Computed values

## Ca6Se8Zr (Fm-3m, cubic)
G₀W₀@r2SCAN (with r2SCAN's spin-orbit coupling added) results
theoretical direct bandgap E_g,dir (G0W0 with SOC): 3.10 eV
theoretical ΔE_g (direct minus fundamental, SOC-corrected G0W0): 0.00 eV

## tetragonal HfO3Sr
G₀W₀@r2SCAN (with r2SCAN's spin-orbit coupling added) results
theoretical direct bandgap E_g,dir (G0W0 with SOC): 6.37 eV
theoretical ΔE_g (direct minus fundamental, SOC-corrected G0W0): 0.03 eV